Computed values

MoWSe<sub>4</sub> [P-6m2, No. 187], rhenium dopant on a molybdenum site (Re<sub>Mo</sub>)
functional: r2SCAN+rVV10 with HSE06 band edges
zero phonon line (hole capture at charge 0): 0.86 eV
relaxation energy (hole capture at charge 0): 0.21 eV
mean phonon energy (hole capture at charge 0): 19 meV
lower bound on the Huang Rhys factor (hole capture at charge 0): 11.2
classical barrier to nonradiative capture (hole capture at charge 0): 0.51 eV
emission peak if radiative (hole capture at charge 0): 0.65 eV

high-temperature BaSiO<sub>3</sub>, aluminum dopant on a silicon site (Al<sub>Si</sub>)
functional: HSE06
zero phonon line (electron capture at charge 0): 5.07 eV
relaxation energy (electron capture at charge 0): 1.75 eV
mean phonon energy (electron capture at charge 0): 51 meV
classical barrier to nonradiative capture (electron capture at charge 0): 1.58 eV
emission peak if radiative (electron capture at charge 0): 3.32 eV
emission width at 300 K (electron capture at charge 0): 0.81 eV

Rh2O3(II)-type Al<sub>2</sub>O<sub>3</sub>, vacant aluminum site (Va<sub>Al</sub>)
functional: r2SCAN with HSE06 band edges
zero phonon line (electron capture at charge -2): 4.20 eV
relaxation energy (electron capture at charge -2): 1.38 eV
mean phonon energy (electron capture at charge -2): 81 meV
lower bound on the Huang Rhys factor (electron capture at charge -2): 17.1
classical barrier to nonradiative capture (electron capture at charge -2): 1.43 eV
emission peak if radiative (electron capture at charge -2): 2.81 eV

ZnGa2GeN4 [I-42m], Zn vacancy
functional: r2SCAN with HSE06 band edges
zero phonon line (electron capture at charge -1): 1.44 eV
relaxation energy (electron capture at charge -1): 0.55 eV
mean phonon energy (electron capture at charge -1): 58 meV
lower bound on the Huang Rhys factor (electron capture at charge -1): 9.5
classical barrier to nonradiative capture (electron capture at charge -1): 0.36 eV
emission peak if radiative (electron capture at charge -1): 0.89 eV

tetragonal LaOF [P4/nmm, No. 129], antisite oxygen on the fluorine sublattice (O<sub>F</sub>)
functional: r2SCAN with HSE06 band edges
remark: further charges may be stable
zero phonon line (electron capture at charge 0): 4.96 eV
relaxation energy (electron capture at charge 0): 1.28 eV
mean phonon energy (electron capture at charge 0): 38 meV
lower bound on the Huang Rhys factor (electron capture at charge 0): 33.6
classical barrier to nonradiative capture (electron capture at charge 0): 2.66 eV
emission peak if radiative (electron capture at charge 0): 3.68 eV

andalusite (Al<sub>2</sub>SiO<sub>5</sub>), native aluminum interstitial (Al<sub>i</sub>)
functional: r2SCAN with HSE06 band edges
remark: further charges may be stable
zero phonon line (hole capture at charge +1): 3.58 eV
relaxation energy (hole capture at charge +1): 1.62 eV
mean phonon energy (hole capture at charge +1): 55 meV
lower bound on the Huang Rhys factor (hole capture at charge +1): 29.7
classical barrier to nonradiative capture (hole capture at charge +1): 0.59 eV
emission peak if radiative (hole capture at charge +1): 1.96 eV

La<sub>2</sub>OSeF<sub>2</sub> [R-3m, No. 166], vacant lanthanum site (Va<sub>La</sub>), Wyck. 6c, x/a = 0, y/b = 0, z/c = 0.13
functional: r2SCAN with HSE06 band edges
zero phonon line (electron capture at charge +1): 2.37 eV
relaxation energy (electron capture at charge +1): 1.23 eV
mean phonon energy (electron capture at charge +1): 24 meV
lower bound on the Huang Rhys factor (electron capture at charge +1): 50.2
classical barrier to nonradiative capture (electron capture at charge +1): 0.27 eV
emission peak if radiative (electron capture at charge +1): 1.14 eV

AlGaSr<sub>2</sub>Se<sub>5</sub> [Cmc2<sub>1</sub>, No. 36], antisite gallium on the strontium sublattice (Ga<sub>Sr</sub>), site at 0 0.12 0.38, multiplicity 4, Wyckoff letter a
functional: r2SCAN+rVV10 with HSE06 band edges
remark: further charges may be stable
zero phonon line (hole capture at charge 0): 1.28 eV
relaxation energy (hole capture at charge 0): 0.63 eV
mean phonon energy (hole capture at charge 0): 19 meV
lower bound on the Huang Rhys factor (hole capture at charge 0): 33.7
classical barrier to nonradiative capture (hole capture at charge 0): 0.16 eV
emission peak if radiative (hole capture at charge 0): 0.65 eV

SrZr6O2F22 [P63mc], F vacancy, site 2a at 0 0 0.31
functional: r2SCAN with HSE06 band edges
remark: The perfect crystal gains by a distortion that a defect or a carrier set off in another calculation, so it is probably unstable at 0 K, and these numbers are for the undistorted form; Its formation energy is below zero at every Fermi level, so either the crystal takes up this defect in bulk, or a competing phase that would limit it isn't listed
zero phonon line (hole capture at charge 0): 5.53 eV
relaxation energy (hole capture at charge 0): 1.34 eV
mean phonon energy (hole capture at charge 0): 70 meV
lower bound on the Huang Rhys factor (hole capture at charge 0): 19.2
classical barrier to nonradiative capture (hole capture at charge 0): 3.26 eV
emission peak if radiative (hole capture at charge 0): 4.19 eV

Cu2GaAlSe2S2 [C2], S vacancy
functional: r2SCAN with HSE06 band edges
zero phonon line (hole capture at charge -1): 1.55 eV
relaxation energy (hole capture at charge -1): 0.25 eV
emission peak if radiative (hole capture at charge -1): 1.30 eV
emission width at 300 K (hole capture at charge -1): 0.27 eV

Zn<sub>3</sub>Ca<sub>3</sub>Te<sub>2</sub>O<sub>12</sub> [Ia-3d, No. 230], vacant calcium site (Va<sub>Ca</sub>)
functional: r2SCAN with HSE06 band edges
zero phonon line (electron capture at charge -1): 2.49 eV
relaxation energy (electron capture at charge -1): 1.11 eV
mean phonon energy (electron capture at charge -1): 54 meV
lower bound on the Huang Rhys factor (electron capture at charge -1): 20.7
classical barrier to nonradiative capture (electron capture at charge -1): 0.43 eV
emission peak if radiative (electron capture at charge -1): 1.38 eV

CdAlSbS [R3m], Ni on Al's site
functional: r2SCAN+rVV10 with HSE06 band edges
zero phonon line (hole capture at charge -1): 0.57 eV
relaxation energy (hole capture at charge -1): 0.15 eV
mean phonon energy (hole capture at charge -1): 30 meV
lower bound on the Huang Rhys factor (hole capture at charge -1): 5.2
classical barrier to nonradiative capture (hole capture at charge -1): 0.28 eV
emission peak if radiative (hole capture at charge -1): 0.42 eV